formula	symmetry	theory	remark	result
HfMoV₄ intermetallic	F4̄3m, No. 216	r2SCAN+D3(BJ)-ATM	-	unit-cell volume 358.1 Å³; number of formula units Z 4
calcium titanium fluoride (CaTiF₅)	C2/c, No. 15	r2SCAN+U	-	conventional cell volume 418.6 Å³; number of formula units Z 4
Ca3Pt4Zn	I4/mmm	HSE12s	-	cell volume V (16 atoms) 301.7 Å³; volume per atom 18.86 Å³
RbBe2F5	C2	r²SCAN	-	unit-cell volume (Z = 2) 224.6 Å³; volume per atom 14.04 Å³
niobium tungsten silicide (NbWSi₄)	P4/mmm, No. 123	GGA-PBEsol	-	cell volume V (6 atoms) 83.25 Å³; volume per atom 13.88 Å³
LaPd₄In₂ intermetallic	I4/mmm, No. 139	r²SCAN	-	unit cell volume (Z = 2) 269.8 Å³
cadmium zinc sulfide (CdZn₃S₄)	P3m1, No. 156	WC	-	unit cell volume 163.9 Å³; number of formula units Z 1; volume per atom 20.49 Å³
Cd2 Se1 Te1	P3m1, No. 156	GGA-PBEsol	-	unit-cell volume 124.7 Å³; number of formula units Z 1
Mo5Cu	C2/m	r²SCAN	-	volume of the conventional unit cell (Z = 2) 182.8 Å³; volume per atom 15.23 Å³
barium chromium oxide (BaCr₃O₄)	Cmmm, No. 65	r²SCAN	not the ground state	unit cell volume (Z = 2) 254.6 Å³
KSrSb	P63/mmc	r²SCAN	-	volume of the conventional unit cell 212.3 Å³; number of atoms in the cell 6
MgZrGe	P4/nmm	r²SCAN	-	unit-cell volume (6 atoms) 114.7 Å³; volume per atom 19.11 Å³
In1 Sb1 Te1 Zn1	R3m, No. 160	r²SCAN	-	cell volume (hexagonal axes, Z = 3) 385.5 Å³
Si4CGe3	Pmm2	PET-OMAD-S (machine-learned potential)	-	unit cell volume (8 atoms) 142.7 Å³
RhNi3Pt	Cm	MACE-MPA-0 (machine-learned potential)	-	unit cell volume 127.2 Å³; number of formula units Z 2
Fe2 La3 O14 Sb3	R3̄m, No. 166	SevenNet-0 (machine-learned potential)	-	conventional cell volume (hexagonal axes) 897.8 Å³; number of atoms in the cell 66
NiSi2	Fm-3m	GGA-PBE	-	cell volume 161.9 Å³; number of atoms in the cell 12
Zn₅Al intermetallic	P6₃/mmc, No. 194	GGA-PBEsol	-	unit cell volume (Z = 2) 173.8 Å³
Au₃In intermetallic	Pmmn, No. 59	LDA	-	unit cell volume (8 atoms) 140.4 Å³
diamond-cubic Ge	Fd-3m	GGA-PBE	-	cell volume 192.6 Å³; number of atoms in the cell 8
S1 Se1 Zn2	Pmc2₁, No. 26	LDA	-	conventional cell volume 159.2 Å³; number of atoms in the cell 8
Ti₂MoTc₂ intermetallic	R3̄m, No. 166	r²SCAN	-	unit cell volume (hexagonal axes, 15 atoms) 225.3 Å³; volume per atom 15.02 Å³
mercurous tungstate	C2/c, No. 15	r2SCAN+U	-	cell volume 458.9 Å³; number of atoms in the cell 28
PdSnBi₂ intermetallic	Cmmm, No. 65	LDA	-	cell volume (Z = 2) 210.5 Å³
Cr₄In intermetallic	P1̄, No. 2	r2SCAN-L	-	unit cell volume 65.25 Å³; number of formula units Z 1
hafnium titanium oxide (HfTi₃O₈)	Cmmm, No. 65	GGA-PBE	-	conventional cell volume 267.7 Å³; number of formula units Z 2
cadmium zinc tin oxide (CdZnSnO₄)	Imma, No. 74	GGA-PBE	-	unit cell volume 380.3 Å³; number of formula units Z 4; volume per atom 13.58 Å³
cerium zirconium oxide (Ce₂ZrO₆)	P2₁/m, No. 11	r²SCAN	-	unit cell volume 228.4 Å³; number of atoms in the cell 18; volume per atom 12.69 Å³
monoclinic potassium hexachlorostannate	-	r2SCAN+rVV10	-	cell volume V 486.9 Å³; number of atoms in the cell 18
CuGaAl intermetallic	P4/nmm, No. 129	r2SCAN+SOC	-	conventional cell volume (6 atoms) 94.28 Å³
RbAg₅ intermetallic	P6/mmm, No. 191	BEEF-vdW	-	volume of the unit cell 147.9 Å³; number of atoms in the cell 6; volume per atom 24.65 Å³
brannerite-type CdV2O6	C2/m	r²SCAN	-	volume of the unit cell (Z = 2) 214.6 Å³; volume per atom 11.92 Å³